Computed values

GGA-PBE predicts that YAG (Al₅Y₃O₁₂) has a conventional cell volume of 1774 Å³, a number of formula units Z of 8 and a volume per atom of 11.09 Å³.